At the r²SCAN with spin–orbit coupling level, electrons as charge carriers in Zr₃O₃N₂ (Cmcm, No. 63) shows a (S²σ/τ)_max at T = 300 K of 12 ×10¹⁰ W/(m K² s), a (S²σ/τ)_max at T = 600 K of 28 ×10¹⁰ W/(m K² s) and a (S²σ/τ)_max at T = 900 K of 44 ×10¹⁰ W/(m K² s).
At the r²SCAN with spin–orbit coupling level, holes in CuGa2AsS2 (I-4m2) (remark: The undoped crystal's own electrons and holes change the coefficient by 10 μV/K or more up to 10¹⁹ per cm³ at 600 K and up to 10¹⁹ at 900 K, and the second set's often at heavier doping and lower temperature too. Those values, of which some even have their sign reversed, hang on the gap, and on giving electrons and holes the same relaxation time. r2SCAN usually makes a gap too narrow. HSE06 gives these bands a gap of 1.14 eV) shows a maximum power factor divided by relaxation time at 300 K with a Seebeck coefficient magnitude of at least 100 μV/K of 13 ×10¹⁰ W/(m K² s).
At the r²SCAN with spin–orbit coupling level, electrons as charge carriers in Cu₂HgSnTe₄ (copper mercury tin telluride) (I-42m, No. 121) (remark: The undoped crystal's own electrons and holes change the coefficient by 10 μV/K or more up to 10¹⁹ per cm³ at 300 K, up to 10²⁰ at 600 K and up to 10²⁰ at 900 K, and the second set's often at heavier doping and lower temperature too. Those values hang on the overlap, and on giving electrons and holes the same relaxation time. r2SCAN can close a real gap. HSE06 gives these bands a gap of 0.19 eV) shows a (S²σ/τ)_max at T = 300 K of 2.2 ×10¹⁰ W/(m K² s), a (S²σ/τ)_max at T = 600 K of 8.2 ×10¹⁰ W/(m K² s) and a (S²σ/τ)_max at T = 900 K of 16 ×10¹⁰ W/(m K² s).
At the r²SCAN with spin–orbit coupling level, holes in CuGaCl₄ (copper gallium chloride) (P-42c, No. 112) (remark: The holes are so heavy that they may hop rather than move in bands, which the calculation assumes) shows a (S²σ/τ)_max at T = 300 K of 3.4 ×10¹⁰ W/(m K² s), a (S²σ/τ)_max at T = 600 K of 4.0 ×10¹⁰ W/(m K² s) and a (S²σ/τ)_max at T = 900 K of 3.6 ×10¹⁰ W/(m K² s).